In$_{2}$Pt$_{7}$MgP$_{2}$ (I4/mmm) by DFT (r2SCAN) → DOS at the Fermi level (SOC included) 0.36 per eV per atom